First-principles data

According to PBEsol, antifluorite Li₂O (under +0.75% shear between [001] and [110]) (remark: doubtful) has a lattice thermal conductivity at 300 K, averaged over x, y and z of 19.31 W/m-K and an average κL at 300 K (isotopically pure) of 19.88 W/m-K.

At the PET-OMat-S (machine-learned potential) level, MgMoN2 (space group P63/mmc) (at 16 GPa) shows a lattice thermal conductivity at 300 K, averaged over x, y and z of 78.49 W/m-K, a lattice thermal conductivity κ⊥ (normal to c) at 300 K of 96.64 W/m-K, a c-axis κ_lat at 300 K of 42.20 W/m-K and an average κL at 300 K (isotopically pure) of 102.7 W/m-K.

According to PET-OMat-S (machine-learned potential), Si2N2O (space group Cmc21) (+2% uniaxial strain along [010]) has a lattice thermal conductivity at 300 K, averaged over x, y and z of 68.37 W/m-K and an average κL at 300 K (isotopically pure) of 69.39 W/m-K.

At the PBEsol level, Al₃As₄B (space group P-43m) shows a lattice thermal conductivity at 300 K, averaged over x, y and z of 61.71 W/m-K and an average κL at 300 K (isotopically pure) of 61.88 W/m-K.

In experiments on CdSe (P63mc) at ambient pressure, the thermal conductivity is 0.063 W/(cm K) (300 K). In experiments on CdSe (hexagonal, P63mc) at ambient pressure, the thermal conductivity is 6.9 W/(m K) (single crystal, along c). In experiments on CdSe (hexagonal, point group 6mm, P63mc) at ambient pressure, the thermal conductivity is 6.2 W/(m K) (single crystal, in the basal plane, 293 K). At the PET-MAD-S 1.6+D3(BJ) (machine-learned potential) level, cadmoselite (CdSe) (under an applied pressure of 0.5 GPa) shows a lattice thermal conductivity at 300 K, averaged over x, y and z of 6.217 W/m-K, a lattice thermal conductivity κ⊥ (normal to c) at 300 K of 5.936 W/m-K, a c-axis κ_lat at 300 K of 6.780 W/m-K and an average κL at 300 K (isotopically pure) of 6.373 W/m-K.

According to PET-MAD-S 1.6 (machine-learned potential), CGe (space group R-3m) has a lattice thermal conductivity at 300 K, averaged over x, y and z of 103.5 W/m-K, a lattice thermal conductivity κ⊥ (normal to c) at 300 K of 119.2 W/m-K, a c-axis κ_lat at 300 K of 72.30 W/m-K and an average κL at 300 K (isotopically pure) of 177.6 W/m-K.

In experiments on LiF (Fm-3m) at ambient pressure, the thermal conductivity is 0.1 W/(cm K) (273 K, lattice part, isotopically pure 7Li). At the PET-MAD-S 1.6 (machine-learned potential) level, lithium fluoride (LiF) (space group Fm-3m) (under an applied pressure of 6 GPa) shows a lattice thermal conductivity at 300 K, averaged over x, y and z of 26.52 W/m-K and an average κL at 300 K (isotopically pure) of 26.85 W/m-K.

Experimentally, BN (F-43m) has a thermal conductivity of 7.4 W/(cm K) (zincblende). According to PBEsol, zinc-blende BN has a lattice thermal conductivity at 300 K, averaged over x, y and z of 887.9 W/m-K and an average κL at 300 K (isotopically pure) of 1866 W/m-K.

At the PET-OMat-S (machine-learned potential) level, 3R-CuGaO₂ shows a lattice thermal conductivity at 300 K, averaged over x, y and z of 18.34 W/m-K, a lattice thermal conductivity κ⊥ (normal to c) at 300 K of 13.86 W/m-K, a c-axis κ_lat at 300 K of 27.29 W/m-K and an average κL at 300 K (isotopically pure) of 18.57 W/m-K.

According to PET-MAD-S 1.6 (machine-learned potential), MgZnSe2 (space group P-4m2) has a lattice thermal conductivity at 300 K, averaged over x, y and z of 17.15 W/m-K, a lattice thermal conductivity κ⊥ (normal to c) at 300 K of 17.93 W/m-K, a c-axis κ_lat at 300 K of 15.61 W/m-K and an average κL at 300 K (isotopically pure) of 18.44 W/m-K.

When AlP (F-43m) is measured, the thermal conductivity is 90 W/(m K) (zincblende, 298 K). According to PET-OMat-S (machine-learned potential), zinc-blende AlP has a lattice thermal conductivity at 300 K, averaged over x, y and z of 90.33 W/m-K and an average κL at 300 K (isotopically pure) of 90.33 W/m-K.

At the PET-OMat-S (machine-learned potential) level, B₄NP₃ (space group P-43m) shows a lattice thermal conductivity at 300 K, averaged over x, y and z of 113.4 W/m-K and an average κL at 300 K (isotopically pure) of 117.7 W/m-K.